| compound | symmetry | functional | remark | formation energy [eV/atom] |
|---|---|---|---|---|
| C10H4F4O2 | P-1 | r2SCAN+rVV10 | - | -0.27 |
| YSc3Ga2 intermetallic | Immm, orthorhombic | r²SCAN | - | -0.47 |
| WCoGe (tungsten cobalt germanide) | Pnma, orthorhombic | MACE-MPA-0 (machine-learned potential) | - | -0.05 |
| LiAuI4 (lithium gold iodide) | P21/c, monoclinic | r2SCAN+D4 | - | -0.51 |
| MgAl3O | P3m1 | r²SCAN | - | -1.16 |
| LiBi4Nb3O14 | C2/c | WC | doubtful: it includes the strain energy of another functional's geometry | -2.09 |
| ZnCaPH | P63mc, hexagonal | SevenNet-l3i5 (machine-learned potential) | - | -0.69 |
| Na7Co2O6 (sodium cobalt oxide) | C2/c, monoclinic | GGA-PBE | - | -1.25 |
| FePd2Pt9 intermetallic | P4/mmm, tetragonal | r²SCAN | - | -0.14 |
| YBiMg2O6 (yttrium bismuth magnesium oxide) | R3, rhombohedral | r²SCAN | - | -2.49 |
| ScAlO3 perovskite | Pnma | revTPSS | - | -3.36 |
| CsRb3Ir4Ta4O24 | Pmm2 | r²SCAN | - | -1.91 |
| BaSrO2 | R-3m | r²SCAN | - | -2.85 |
| ordered In0.5Al1.5NAs | Cm, monoclinic | r²SCAN | - | -0.54 |
| CuPSe | Pnma, orthorhombic | r2SCAN-L | doubtful: it includes the strain energy of another functional's geometry | -0.15 |
| V3Ti6AgNS17 | Cm, monoclinic | r²SCAN | - | -1.25 |
| CuAgSb2Se4 | P21/m, monoclinic | r2SCAN+D4 | - | -0.23 |
| Ce2NiF10·8H2O | P21/c | r2SCAN+U+rVV10 | - | -1.99 |
| Ni3Ag2Ga intermetallic | Cmmm, orthorhombic | PET-OMat-S (machine-learned potential) | - | 0.00 |
| SrZn2MoN4 (strontium zinc molybdenum nitride) | P213, cubic | r²SCAN | - | -0.55 |
| YVF7 | P21/c | r2SCAN+U | - | -3.68 |
| C12H16Fe2N4O2S2 | Cc, monoclinic | r2SCAN+rVV10 | - | -0.10 |
| double perovskite TiMnLa2O6 | - | r2SCAN+U | - | -3.39 |
| HfNbSnS6 (hafnium niobium tin sulfide) | P-31m, trigonal | HSE06+D3(BJ) | doubtful: it includes the strain energy of another functional's geometry | -1.13 |
| Ru2RhCoAl4 intermetallic | R3m, rhombohedral | r2SCAN-L | doubtful: it includes the strain energy of another functional's geometry | -0.77 |
| In5AlSb6 (indium aluminum antimonide) | Pm, monoclinic | HSE | - | -0.23 |
| Pd2AgAl intermetallic | P4/mmm, tetragonal | r2SCAN+D3(BJ)-ATM | - | -0.63 |
| Gd3As2Bi | P-3m1, trigonal | rMS-RPBEl | doubtful: it includes the strain energy of another functional's geometry | -1.32 |
| Ti5Ge (titanium germanide) | Cmmm, orthorhombic | GGA-PBEsol | - | -0.29 |
| V3Pd13 intermetallic | Amm2, orthorhombic | r²SCAN | - | -0.22 |
| CuCdZn5Se7 (copper cadmium zinc selenide) | R3m, rhombohedral | HSE | doubtful: it includes the strain energy of another functional's geometry | -0.72 |
| SrRhNiSb2 (strontium rhodium nickel antimonide) | P4/nmm, tetragonal | r²SCAN | - | -0.69 |